Calculated properties

[r2SCAN] BaCa5Mg6 (Cmmm): conventional cell volume (Z = 2) = 792.0 Å³, volume per atom = 33.00 Å³
[PET-OMAD-S (machine-learned potential)] zirconium carbide Zr5C4 (R-3m): conventional cell volume (hexagonal axes, Z = 3) = 383.8 Å³, volume per atom = 14.21 Å³
[r2SCAN] Rb2CdSiO4 (I-4): conventional cell volume = 271.7 Å³, number of formula units Z = 2
[GAM] W-Pt-Cu compound WPtCu (P4/nmm): conventional cell volume = 87.78 Å³, number of formula units Z = 2
[SG4] VWSi2C4 (P3m1): conventional cell volume = 87.96 Å³, number of formula units Z = 1
[r2SCAN] tantalum niobium vanadium carbide TaNb3V2C3 (P3m1): conventional cell volume (Z = 1) = 117.0 Å³, volume per atom = 13.00 Å³
[revTPSS] body-centered cubic vanadium: conventional cell volume (2 atoms) = 26.20 Å³, volume per atom = 13.10 Å³
[SevenNet-0 (machine-learned potential)] Co-Cu-Al compound CoCuAl2 (P4/mmm): conventional cell volume (Z = 1) = 50.38 Å³, volume per atom = 12.59 Å³